Simulation summary

* CoF6Ir [P3]: PBEsol unit cell volume (Z = 3) 281.8 Å³
* MoFe3Au3ZnSn [P4mm]: r²SCAN cell volume V 1145 Å³, number of formula units Z 8
* Cd3Mg2Se2Te3 [Imm2]: PBEsol unit cell volume 623.6 Å³, number of formula units Z 2, volume per atom 31.18 Å³
* AsMgNa [P-6m2]: mBEEF cell volume V 75.83 Å³, number of formula units Z 1, volume per atom 25.28 Å³
* Po2TeY2 [R-3m]: HSE06+D3 unit-cell volume (hexagonal axes, 15 atoms) 501.0 Å³
* Mg4O5Sn [I4]: MACE-MPA-0 (machine-learned potential) volume of the conventional unit cell 237.8 Å³, number of formula units Z 2, volume per atom 11.89 Å³
* cubic barium titanate [Pm-3m]: r²SCAN volume of the conventional unit cell (Z = 1) 63.70 Å³
* KRhHCl6 [P1]: r2SCAN+rVV10 cell volume V (Z = 1) 213.7 Å³
* AgPb3 [Fm-3m]: EAM (force field) unit cell volume (16 atoms) 431.7 Å³
* Ag16InMg7O32 [I-4]: r²SCAN unit cell volume (112 atoms) 1289 Å³
* In4S5Se [C2]: PET-OMAD-S (machine-learned potential) cell volume 450.9 Å³, number of formula units Z 2, volume per atom 22.54 Å³
* ZrSe3 [P21/m]: rVV10 unit cell volume (8 atoms) 198.4 Å³, volume per atom 24.80 Å³
* hafnium disulfide [I4/m]: r²SCAN unit cell volume (24 atoms) 631.7 Å³
* In3LuO8Sr2 [Pmn2_1]: r²SCAN cell volume (28 atoms) 377.2 Å³, volume per atom 13.47 Å³
* Hf2N4TaZr [R-3m]: PET-OMAD-S (machine-learned potential) unit cell volume (hexagonal axes) 269.4 Å³, number of formula units Z 3, volume per atom 11.23 Å³
* Co3InO6 [R3]: PET-OMat-S (machine-learned potential) cell volume V (hexagonal axes) 290.7 Å³, number of formula units Z 3